Calculations on Cs3AuO (Pm-3m) with BLYP+D3(BJ) yield a volume of the unit cell of 185.9 Å³ and a number of formula units Z of 1.